Computed values

According to r2SCAN, NaCu2NbS4 [Ama2] has a unit cell volume (Z = 4) of 766.1 Å³. According to PBEsol, Na4Sb3Br3 [Cm] has a unit cell volume (Z = 2) of 666.8 Å³. At the r2SCAN+U level, Co2Si5O12 [I222] shows a unit cell volume (Z = 2) of 535.8 Å³ and a volume per atom of 14.10 Å³. According to PBE, Sc2CO [P-6m2] has a unit cell volume (Z = 1) of 56.80 Å³. According to PET-MAD-S 1.6 (machine-learned potential), Y4Au5In [P4/mmm] has a unit-cell volume (10 atoms) of 227.9 Å³ and a volume per atom of 22.79 Å³. According to r2SCAN+rVV10, PdC (palladium monocarbide) [P-1] has a volume of the conventional unit cell (72 atoms) of 854.6 Å³ and a volume per atom of 11.87 Å³. At the r2SCAN level, ThRu2B2 [Fddd] shows a cell volume (40 atoms) of 594.4 Å³. At the r2SCAN level, ZrAgInSn [Pmmm] shows a unit-cell volume (Z = 1) of 83.90 Å³. At the HSE06 level, ZrNbMoN3 [P6322] shows a conventional cell volume of 129.6 Å³ and a number of formula units Z of 2. At the r2SCAN level, NbSi3C4 [P3m1] shows a cell volume V of 180.6 Å³, a number of atoms in the cell of 16 and a volume per atom of 11.29 Å³. According to rVV10, CSe2 [P42/mnm] has a unit cell volume of 177.1 Å³ and a number of formula units Z of 2. At the HISS+SOC level, TiPd2Cu [I4/mmm] shows a cell volume V of 112.1 Å³ and a number of formula units Z of 2. According to r2SCAN+rVV10, NiCoSe4 [P2/m] has a unit cell volume (Z = 1) of 107.2 Å³. At the PBEsol level, W3Mo2Si10 [Fmmm] shows a unit cell volume of 800.7 Å³ and a number of atoms in the cell of 60. According to r2SCAN, Li3Fe5O12 [R3] has a unit cell volume (hexagonal axes, 60 atoms) of 546.6 Å³. According to r2SCAN, HfTaNb [I4mm] has a unit cell volume (Z = 2) of 116.6 Å³ and a volume per atom of 19.44 Å³. At the PBEsol level, CaAu3Sn3 [P21/m] shows a volume of the conventional unit cell (Z = 2) of 320.0 Å³. According to PET-OMat (a learned potential that was trained on PBE), at its own relaxed structure and not DFT's, GdSi (gadolinium monosilicide) [Pnma] has a cell volume V (8 atoms) of 179.0 Å³. According to rigid-ion Morse (force field), Mg2ZnO3 [Cc] has a unit cell volume of 287.2 Å³ and a number of formula units Z of 4. At the PBE level, ZrWC [P3m1] shows a volume of the conventional unit cell (3 atoms) of 43.52 Å³. At the LDA level, Ta2V3Mo [R-3m] shows a volume of the unit cell (hexagonal axes) of 266.8 Å³ and a number of atoms in the cell of 18. According to HSE06+D3, Rb2In2(Te4O10)(TeO3)2 [P-1] has a volume of the conventional unit cell of 440.2 Å³ and a number of formula units Z of 1. According to PET-MAD-S 1.6 (machine-learned potential), BaRa3Te4 [Pm-3m] has a conventional cell volume of 376.3 Å³ and a number of atoms in the cell of 8. According to PBEsol, SrNi3O4 [Pm-3n] has a cell volume V (Z = 2) of 167.3 Å³. According to PBEsol, InAl3As4 [Pmmm] has a volume of the conventional unit cell of 154.8 Å³, a number of formula units Z of 1 and a volume per atom of 19.35 Å³. According to HSE06, ordered LaSe0.5S1.5 [Pc] has a volume of the unit cell of 284.3 Å³ and a number of atoms in the cell of 12. At the PBEsol level, InGaMgS4 [R3m] shows a cell volume (hexagonal axes) of 449.1 Å³ and a number of formula units Z of 3. According to r2SCAN+rVV10, K3SbSeS3 [R3c] has a unit cell volume (hexagonal axes) of 1401 Å³, a number of formula units Z of 6 and a volume per atom of 29.18 Å³. According to PBEsol, Ca2TiSnO6 [P4/mmm] has a cell volume V of 121.8 Å³, a number of atoms in the cell of 10 and a volume per atom of 12.18 Å³. According to r2SCAN+rVV10, LaCeSiCl2 [P3m1] has a unit cell volume (5 atoms) of 144.3 Å³. According to LDA, scheelite-type NaO4I [I41/a] has a volume of the unit cell (Z = 4) of 303.8 Å³. At the r2SCAN level, LaIr3Ni2 [P6/mmm] shows a unit cell volume (6 atoms) of 97.22 Å³.